r²SCAN predicts that TaNb₆WC₄ (tantalum niobium tungsten carbide) (space group P3m1) (+1% isotropic strain within the (0001) plane) has an out-of-plane strain ε_⊥ for the (0001) orientation of -0.582 %.
rSCAN predicts that a 2D sheet of zinc telluride (space group R-3m) (2L) has a surface ionization potential of 5.37 eV. When ZnTe (cubic) is measured, the surface ionisation energy is 5.76 eV (298 K, photoelectric threshold).
r²SCAN gives LiAlSiO₄·H₂O (space group Pna2₁) an energy above the hull (EAH) of 5 meV atom⁻¹, a cohesion energy of 5.31 eV atom⁻¹ and a density of 2.27 g/cm3.
PBEsol gives Al3NPAs (space group Imm2) a lowest ω_opt(Γ) (< 0 if imaginary) of 96.03 cm-1, a lattice thermal conductivity at 300 K, averaged over x, y and z of 19.78 W/m·K and a mean phonon thermal conductivity κ_ph at 300 K, excluding phonon-isotope scattering of 19.78 W/m·K.
HSE06 predicts that the potassium nitrite (001) surface (space group P2₁/c) (16.8 Å thin film) has a computed bandgap energy of 4.48 eV.
HSE06 predicts that a substitutional sulfur impurity at the oxygen site complexed with a gallium vacancy defect in β-gallium sesquioxide (remark: S_O–v_Ga(+5) may not be converged; S_O–v_Ga can rearrange into a lower defect) has a metastable charge-state transition level (5+/4+) referenced to the VBM of 2.04 eV and a metastable charge-state transition level (5+/4+) under the CBM of 2.15 eV.
LDA predicts that Ta₃O₈ (tantalum oxide) (space group Pmma) (-1.5% [010] uniaxial strain) has an electronic density of states near the Fermi level (within about 0.4 eV) of 0.386 states/eV per atom.
r²SCAN gives BaTa₂O₁₁P₂ (space group R-3m) an elastic tensor component C11 of 215 GPa, an elastic tensor component C12 of 77.1 GPa, an elastic tensor component C13 of 42.8 GPa, an elastic tensor component C33 of 102 GPa, an elastic tensor component C44 of 51.1 GPa and an elastic tensor component C14 of 18.3 GPa.
r2SCAN with HSE06 band edges predicts that a substitutional tin impurity at the antimony site in Y₃Au₃Sb₄ (yttrium gold antimonide) (space group I-43d) (remark: further charges may be stable) has a charge-state transition level (2+/0) referenced to the VBM of 0.17 eV, a charge-state transition level (2+/0) under the CBM of 0.80 eV, a charge-state transition level (0/-) referenced to the VBM of 0.19 eV and a charge-state transition level (0/-) under the CBM of 0.78 eV.
HSE12 predicts that a (100)-oriented surface of IrCuZnGa intermetallic (space group I-4m2) (9.5 Å thin film) has a computed bandgap energy of 0.00 eV.
r²SCAN gives La₂Co₂Zn₃ intermetallic (space group C2/m) a La 5d PDOS per atom integrated over occupied states of 2.7, a band center ε_5d − E_F of occupied La states of -2.02 eV, a La 4f PDOS per atom integrated over occupied states of 0.2, a band center ε_4f − E_F of occupied La states of -1.38 eV, a Co 3d PDOS per atom integrated over occupied states of 7.9 and a band center ε_3d − E_F of occupied Co states of -1.96 eV.
HSE06 gives Fe₂(C₂O₄)(HPO₄)₂·2H₂O (space group P-1) a computed direct band gap of 4.18 eV.